{"formula": "InN", "sg": "P3m1", "xc": "r²SCAN", "magnetic moment [μB per formula unit]": 0.00}
{"formula": "Bi2Se3", "sg": "Fddd", "xc": "r²SCAN+rVV10", "magnetic moment per formula unit [μB]": 0.00}
{"formula": "URh2Ge2", "sg": "P4/nmm", "xc": "MS-B86bl", "remark": "not the ground state", "total spin moment per formula unit [μB]": 2.09}
{"formula": "Cs2CoF6", "sg": "Fm-3m", "xc": "HSE06", "M_tot per f.u. [Bohr magnetons]": 1.00}